Simulation summary

Cs<sub>2</sub>Y<sub>2</sub>OF<sub>6</sub> (Immm) by HSE -> computed band-gap energy 5.8 eV
GeSbS (C2/m) by HSE -> computed band-gap energy 0.0 eV
CaAu4Sb (F-43m) by r²SCAN -> computed band-gap energy 0.0 eV
Na<sub>2</sub>AlBO<sub>4</sub> (I-4) by DD-r2SCANH -> computed band-gap energy 8.7 eV
LiTlZn<sub>2</sub>O<sub>4</sub> (I-42m) by HSE -> computed band-gap energy 1.8 eV
HfPtPdZn (I-4m2) by GGA-PBEsol -> computed band-gap energy 0.0 eV
Cd<sub>2</sub>Pb<sub>2</sub>SeS<sub>3</sub> (C2), same cell size and shape as Cd<sub>2</sub>Hg<sub>2</sub>SeS<sub>3</sub> by HISS -> computed band-gap energy 1.3 eV
MgPdAl (Imma) by r²SCAN -> computed band-gap energy 0.0 eV
Zn2Sn2As3N (C2) by HSE -> computed band-gap energy 0.3 eV
LiSrBO3 (P21/c), on the r2SCAN structure by HSE -> computed band-gap energy 6.2 eV [measured: LiSrBO3 (P21/c): optical gap 5.81 eV (powder, sol-gel phosphor host, Gd-doped samples studied, diffuse reflectance)]
Gd(NO<sub>3</sub>)<sub>3</sub> (P2<sub>1</sub>/c) by HSE -> computed band-gap energy 5.3 eV
AgInTe<sub>2</sub> (R3m) by r2SCAN+rVV10 -> computed band-gap energy 0.0 eV [measured: AgInTe2 (chalcopyrite, I-42d): band gap 0.96 eV]
KHF<sub>2</sub> (R-3m) by HSE -> computed band-gap energy 8.7 eV
BeMgSe<sub>2</sub> (P-4m2) by HSE -> computed band-gap energy 3.7 eV
YGaSe<sub>2</sub>(11-20) surface (R-3m), film thickness 4.0 Å by WC -> computed band-gap energy 1.9 eV
gamma-BaP<sub>2</sub>O<sub>6</sub> by HSE -> computed band-gap energy 7.5 eV
BaCe<sub>3</sub>S<sub>6</sub> (P2<sub>1</sub>/m) by HSE -> computed band-gap energy 0.8 eV
CuGaTeS (Cc) by HSE -> computed band-gap energy 1.6 eV
ScGe<sub>2</sub>BiTe<sub>5</sub> (P3m1), -1% (0001) biaxial strain by HSE -> computed band-gap energy 1.0 eV
orthorhombic perovskite SrMoO<sub>3</sub> (Imma), +2.25% shear deformation between [100] and [001] by r²SCAN -> computed band-gap energy 0.0 eV
ZrTi<sub>5</sub>C<sub>6</sub> (C2/m) by HSE -> computed band-gap energy 0.0 eV
alpha-CaZn<sub>2</sub>(PO<sub>4</sub>)<sub>2</sub> by HSE -> computed band-gap energy 5.9 eV
Cd<sub>4</sub>B<sub>6</sub>O<sub>13</sub> (I-43m) by HSE -> computed band-gap energy 4.2 eV
Na<sub>4</sub>KI<sub>5</sub> (R-3m), same cell size and shape as Na<sub>4</sub>AgI<sub>5</sub> by HSE -> computed band-gap energy 4.9 eV